TaEu2O2N2 (space group #139)
functional: r2SCAN+rVV10
net magnetisation: 13.00 μB per formula unit

antifluorite potassium hexabromorhenate(IV)
functional: PBE0@PBE
remark: not the ground state
total spin moment per formula unit: 3.00 μB

RhCo2Ti (space group #123)
functional: r²SCAN
net magnetisation per formula unit: 2.79 μB

VRb2F4 (space group #139)
functional: LDA
magnetic moment per formula unit: 0.00 μB